Q: What does GGA-PBEsol give for ordered CuSn$_{0.5}$Ge$_{0.5}$O$_{3}$ (R3)?
A: The unit cell volume (hexagonal axes, 30 atoms) is 309.3 Å³.

Task: estimate the PET-OMat-S (machine-learned potential) result for Mo2Ru7Co (P3m1).
Answer: unit cell volume 138.7 Å³ and number of atoms in the cell 10

Q: What does r2SCAN+D3(BJ)-ATM give for BaO$_{8}$PdV$_{2}$ (P-3)?
A: The unit cell volume is 167.2 Å³ and the number of atoms in the cell is 12.

Q: What does r²SCAN give for Ge$_{6}$Rh$_{7}$Y$_{4}$ (C2/m)?
A: The unit cell volume is 606.2 Å³, the number of formula units Z is 2 and the volume per atom is 17.83 Å³.

Q: What does r²SCAN give for BaMgAsH (P3m1)?
A: The unit cell volume is 90.06 Å³ and the number of atoms in the cell is 4.

Task: estimate the r²SCAN result for AlCa$_{2}$Pt$_{3}$Si$_{4}$ (P-4m2).
Answer: unit cell volume (Z = 1) 174.8 Å³

Task: estimate the r²SCAN result for GeS$_{5}$Sc$_{5}$ (C2/m).
Answer: unit cell volume 436.8 Å³ and number of formula units Z 2

Q: What does GGA-PBEsol give for AgGaSe$_{2}$ (Aem2)?
A: The unit cell volume (32 atoms) is 784.6 Å³ and the volume per atom is 24.52 Å³.

Q: What does r²SCAN give for Fe$_{9}$InLaPt$_{3}$Sb$_{36}$Sr (P3)?
A: The unit cell volume is 1172 Å³ and the number of formula units Z is 1.

Q: What does WC give for Cs2PdH4 (P42/mnm)?
A: The unit cell volume (14 atoms) is 327.2 Å³.

Q: What does MS2 give for double perovskite BiCl$_{6}$Cs$_{2}$Na?
A: The unit cell volume is 1286 Å³ and the number of formula units Z is 4.

Task: estimate the LDA result for CO$_{8}$Si$_{3}$ (P3m1).
Answer: unit cell volume 178.4 Å³ and number of atoms in the cell 12

Q: What does r2SCAN+rVV10 give for BaSe$_{2}$ (C2/c)?
A: The unit cell volume (Z = 4) is 395.6 Å³ and the volume per atom is 32.97 Å³.

Task: estimate the PBE+D4 result for cubic AlP.
Answer: unit cell volume 161.9 Å³ and number of atoms in the cell 8

Q: What does r2SCAN+rVV10 give for ordered NaMg$_{0.5}$Zn$_{0.5}$Sb (Ibam)?
A: The unit cell volume is 609.6 Å³, the number of atoms in the cell is 24 and the volume per atom is 25.40 Å³.

Q: What does GGA-PBE give for InN$_{4}$Sc$_{3}$ (P-43m)?
A: The unit cell volume is 119.2 Å³, the number of formula units Z is 1 and the volume per atom is 14.90 Å³.